Calculated properties

r2SCAN gives Co1 Ta1 [Pm-3m] ((001)-plane biaxial strain: -1%) (remark: not the ground state) an atomic volume of 14.3 A^3/atom.